Calculated properties

CrFe$_2$MnO$_6$ [P1, No. 1]; r²SCAN+U; shear modulus of elasticity: 89 GPa; elastic modulus: 235 GPa
K2TiSi3O9·H2O [P212121]; r²SCAN; shear modulus of elasticity: 41.9 GPa; elastic modulus: 101 GPa; negative ratio of transverse to axial strain: 0.21; crystal density: 2.70 g/cm^3; bulk modulus under hydrostatic loading: 56.2 GPa; universal anisotropy index (5G_V/G$_R$ + K$_V$/K$_R$ − 6): 0.20; vs experiment: density 2.701 g/cm³ (powder, calculated from X-ray cell, X-ray diffraction)
Ca3ScTe4 [Cmmm]; r²SCAN+rVV10; shear modulus of elasticity: 30.6 GPa; elastic modulus: 75.2 GPa; negative ratio of transverse to axial strain: 0.23; crystal density: 4.70 g/cm^3; bulk modulus under hydrostatic loading: 46.2 GPa; universal anisotropy index (5G_V/G$_R$ + K$_V$/K$_R$ − 6): 0.90
Al$_4$Ge$_2$IrY [R$\bar{3}$m, No. 166]; r²SCAN; shear modulus of elasticity: 55.2 GPa; elastic modulus: 140 GPa; negative ratio of transverse to axial strain: 0.27; crystal density: 5.77 g/cm^3; bulk modulus under hydrostatic loading: 99.3 GPa; universal anisotropy index (5G_V/G$_R$ + K$_V$/K$_R$ − 6): 0.27